revPBE+D3 run on NaCl-type KBr finished: formation energy = -1.84 eV per atom; vs observed: formation enthalpy -394 kJ/mol (298 K)
r²SCAN+rVV10 run on RuSi2O7 (I4/m, #87) finished: formation energy = -2.01 eV per atom
HSE06 hybrid DFT run on Na2SO3 (P-3, #147) finished: formation energy = -1.71 eV per atom; vs observed: formation enthalpy -1100.8 kJ/mol (298 K)
HSE06 hybrid DFT run on AlNiMo (P-6m2, #187) (remark: doubtful) finished: formation energy = -0.09 eV per atom
PET-OMat-S (machine-learned potential) run on Al7Ni2Nb2Ta (Cm, #8) finished: formation energy = -0.30 eV per atom
PET-OMat-S (machine-learned potential) run on KTiTe2 (R3m) finished: formation energy = -0.84 eV per atom
AM05 run on Zr3PtRh2Zn3 (P-62m) finished: formation energy = -0.72 eV per atom
HSE06+D3 run on D022 Al3Ta (I4/mmm, #139) finished: formation energy = -0.42 eV per atom; vs observed: formation enthalpy -26.1 kcal/mol (298 K)
DFT-LDA run on Ag3LiI4 (I-42m, #121) (remark: doubtful: it includes the strain energy of another functional's geometry) finished: formation energy = -0.65 eV per atom
r2SCAN meta-GGA run on DyRuSi (Pnma) finished: formation energy = -0.89 eV per atom
PET-MAD-S 1.6 (machine-learned potential) run on Si2CGe (P3m1, #156) finished: formation energy = 0.32 eV per atom
r2SCAN meta-GGA run on half-Heusler MnCoSb (F-43m) finished: formation energy = -0.14 eV per atom
HSE06 hybrid DFT run on ZrAgPO5 (C2/c, #15) (remark: doubtful: it includes the strain energy of another functional's geometry) finished: formation energy = -2.50 eV per atom
r2SCAN meta-GGA run on Al2Au5Ag (Immm, #71) finished: formation energy = -0.17 eV per atom
HSE06 hybrid DFT run on MnCu2Cl4 (I-4, #82) finished: formation energy = -1.03 eV per atom
r2SCAN meta-GGA run on CuPt2Nb (P4/mmm, #123) finished: formation energy = -0.51 eV per atom